First-principles data

Q: What does r2SCAN+rVV10 with HSE06 band edges give for a film of tetragonal RbAgO (110) on orthorhombic Ta3N5 (001)?
A: The valence band offset ΔEv (positive if lower in Ta3N5) is -1.91 eV and the conduction band offset ΔEc (positive if lower in Ta3N5) is -1.27 eV.

Q: What does r2SCAN+rVV10 with HSE06 band edges give for a film of fluorite ThO2 (110) on orthorhombic Ge2ON2 (100), coincidence cell 2?
A: The valence band offset ΔEv (positive if lower in Ge2ON2) is 1.72 eV and the conduction band offset ΔEc (positive if lower in Ge2ON2) is 3.29 eV.

Task: estimate the r2SCAN+rVV10 with dielectric-dependent hybrid r2SCAN band edges result for a film of tetragonal CuInSe2 (101) on tetragonal AgGaSe2 (101) (remark: not checked against measurements).
Answer: valence band offset ΔEv (positive if lower in AgGaSe2) 0.47 eV and conduction band offset ΔEc (positive if lower in AgGaSe2) -0.36 eV

Q: What does r2SCAN+rVV10 with HSE06 band edges give for a film of trigonal CaO2H2 (0001) on cubic Ge (111)?
A: The valence band offset ΔEv (positive if lower in Ge) is -1.53 eV and the conduction band offset ΔEc (positive if lower in Ge) is 3.95 eV.

Task: estimate the HSE result for P-4m2 AlInAs2(112) [zincblende (110)] on Fd-3m Ge(110), fit 2 (remark: not checked against measurements).
Answer: valence band offset ΔEv (positive if lower in Ge) -0.67 eV and conduction band offset ΔEc (positive if lower in Ge) 0.03 eV

Task: estimate the r2SCAN+rVV10 with HSE06 band edges result for a film of orthorhombic InSbS3 (001) on rhombohedral NaHF2 (11-20).
Answer: valence band offset ΔEv (positive if lower in NaHF2) 3.43 eV and conduction band offset ΔEc (positive if lower in NaHF2) -3.83 eV

Q: What does r2SCAN+rVV10 with HSE06 band edges give for P63/mmc BaNiO3(10-10) on P42/mnm MgF2(101)?
A: The valence band offset ΔEv (positive if lower in MgF2) is 3.72 eV and the conduction band offset ΔEc (positive if lower in MgF2) is -2.71 eV.

Q: What does r2SCAN+rVV10 with HSE06 band edges give for a film of hexagonal WS2 (0001) on cubic SrF2 (111)?
A: The valence band offset ΔEv (positive if lower in SrF2) is 4.24 eV and the conduction band offset ΔEc (positive if lower in SrF2) is -3.32 eV.

Task: estimate the r2SCAN+rVV10 with HSE06 band edges result for a film of tetragonal CuInS2 (103) on tetragonal AgAlS2 (103) (remark: not checked against measurements).
Answer: valence band offset ΔEv (positive if lower in AgAlS2) 0.89 eV and conduction band offset ΔEc (positive if lower in AgAlS2) -1.12 eV

Q: What does r2SCAN+rVV10 with dielectric-dependent hybrid r2SCAN band edges give for a film of tetragonal CdSiAs2 (110) on tetragonal AgInS2 (110) (remark: not checked against measurements)?
A: The valence band offset ΔEv (positive if lower in AgInS2) is 0.84 eV and the conduction band offset ΔEc (positive if lower in AgInS2) is 0.62 eV.

Q: What does r2SCAN+rVV10 with HSE06 band edges give for a film of cubic LiBr (100) on cubic Ge (100), coincidence cell 3?
A: The valence band offset ΔEv (positive if lower in Ge) is -3.43 eV and the conduction band offset ΔEc (positive if lower in Ge) is 2.04 eV.

Task: estimate the r2SCAN+rVV10 with HSE06 band edges result for a film of hexagonal ZnO (11-20) on trigonal BaZnO2 (0001).
Answer: valence band offset ΔEv (positive if lower in BaZnO2) -0.437 eV and conduction band offset ΔEc (positive if lower in BaZnO2) -1.90 eV

Task: estimate the r2SCAN+rVV10 with HSE06 band edges result for a film of rhombohedral RbErS2 (10-11) on chalcopyrite MgGeP2 (110) (remark: 4f levels left out).
Answer: valence band offset ΔEv (positive if lower in MgGeP2) -0.79 eV and conduction band offset ΔEc (positive if lower in MgGeP2) 0.29 eV

Task: estimate the r2SCAN+rVV10 with HSE06 band edges result for a film of tetragonal ZnGeP2 (100) on hexagonal Na3Sb (10-11).
Answer: valence band offset ΔEv (positive if lower in Na3Sb) 0.158 eV and conduction band offset ΔEc (positive if lower in Na3Sb) 1.14 eV

Task: estimate the r2SCAN+rVV10 with HSE06 band edges result for R-3m RbTbSe2(0001) on P63/mmc InSe(0001) (remark: 4f levels left out).
Answer: valence band offset ΔEv (positive if lower in InSe) 1.32 eV and conduction band offset ΔEc (positive if lower in InSe) 2.73 eV

Q: What does r2SCAN+rVV10 with HSE06 band edges give for a film of monoclinic TiS3 (10-1) on cubic ZnS (110)?
A: The valence band offset ΔEv (positive if lower in ZnS) is 1.18 eV and the conduction band offset ΔEc (positive if lower in ZnS) is -1.14 eV.

Q: What does r2SCAN+rVV10 with HSE06 band edges give for a film of tetragonal SrS2 (001) on cubic SnTe (100)?
A: The valence band offset ΔEv (positive if lower in SnTe) is 0.135 eV and the conduction band offset ΔEc (positive if lower in SnTe) is 2.26 eV.

Task: estimate the r2SCAN+rVV10 with HSE06 band edges result for a film of cubic BaO (100) on tetragonal CuInSe2 (110).
Answer: valence band offset ΔEv (positive if lower in CuInSe2) -1.26 eV and conduction band offset ΔEc (positive if lower in CuInSe2) 1.23 eV

Task: estimate the r2SCAN+rVV10 with HSE06 band edges result for P-4m2 AlInP2(100) [zincblende (110)] on I4/m Ga2Te5(121).
Answer: valence band offset ΔEv (positive if lower in Ga2Te5) -0.438 eV and conduction band offset ΔEc (positive if lower in Ga2Te5) 0.254 eV

Task: estimate the r2SCAN+rVV10 with HSE06 band edges result for a film of rhombohedral Al2O3 (01-12) on orthorhombic Ag2SiO3 (010).
Answer: valence band offset ΔEv (positive if lower in Ag2SiO3) -1.00 eV and conduction band offset ΔEc (positive if lower in Ag2SiO3) 5.18 eV

Q: What does r2SCAN+rVV10 with HSE06 band edges give for F-43m CdSe(110) on F-43m InAs(110), fit 2 (remark: this method missed its lab check)?
A: The valence band offset ΔEv (positive if lower in InAs) is -0.90 eV and the conduction band offset ΔEc (positive if lower in InAs) is 0.20 eV.

Task: estimate the r2SCAN+rVV10 with HSE06 band edges result for a film of cubic Li3Sb (111) on orthorhombic PbBr2 (001).
Answer: valence band offset ΔEv (positive if lower in PbBr2) 3.30 eV and conduction band offset ΔEc (positive if lower in PbBr2) 0.815 eV

Q: What does r2SCAN+rVV10 with HSE06 band edges give for P4/nmm LiOH(001) on I-42d MgGeP2(001)?
A: The valence band offset ΔEv (positive if lower in MgGeP2) is -2.93 eV and the conduction band offset ΔEc (positive if lower in MgGeP2) is 1.17 eV.

Q: What does r2SCAN+rVV10 with HSE06 band edges give for a film of cubic NaF (100) on monoclinic HfZrO4 (001) [ferroelectric hafnia (100)]?
A: The valence band offset ΔEv (positive if lower in HfZrO4) is -2.44 eV and the conduction band offset ΔEc (positive if lower in HfZrO4) is 0.68 eV.

Q: What does r2SCAN+rVV10 give for I-42d MgSiAs2(110) on I-42d AgGaSe2(110) (remark: not checked against measurements)?
A: The valence band offset ΔEv (positive if lower in AgGaSe2) is 0.06 eV and the conduction band offset ΔEc (positive if lower in AgGaSe2) is 0.69 eV.